Simulation summary

Within r2SCAN, Ba2BN2Cl (I4132) is found to have a magnitude of the N quadrupole coupling constant of 0.675 MHz, a position of the highest-frequency peak in the nitrogen NQR spectrum of 0.658 MHz, a principal EFG component Vzz at the Cl site of -3.16 ×10²¹ V/m², a Cl quadrupolar asymmetry parameter ηQ of 0.63, a magnitude of the Cl quadrupole coupling constant of 6.25 MHz and a position of the highest-frequency peak in the chlorine NQR spectrum of 3.33 MHz.